Simulation summary

defect chalcopyrite mercury thiogallate (I-4, no. 82) | r2SCAN (remark: doubtful: it includes the strain energy of another functional's geometry) | formation energy: -0.70 eV per atom
CsF$_3$O$_3$Os (R3, no. 146) | r2SCAN+rVV10 | formation energy: -1.89 eV per atom
AlGe$_2$O$_6$Rb (P-31m, no. 162) | r2SCAN+rVV10 | bulk modulus: 79 GPa
CMgNi$_3$ (Pm-3m, no. 221), +2% biaxial strain in the (001) plane | PET-MAD-S 1.6 (machine-learned potential) | lowest optical phonon at the zone centre (negative if imaginary): 145.2 cm⁻¹
BaCaP2O6 (P312, trigonal) | r2SCAN+rVV10 | volume: 15.9 Å³ per atom
Li$_2$NbO$_6$Ta (C2, no. 5), -2% uniaxial strain along [010] | PBEsol | theoretical smallest direct gap: 3.808 eV
B$_2$PSb (R3m, no. 160) | PBEsol (remark: doubtful: the gap is so narrow that the bands may be inverted) | mean electron effective mass: 0.31 electron masses
FeK$_4$O$_{12}$Te$_3$ (R3m, no. 160) | r2SCAN | formation energy: -1.46 eV per atom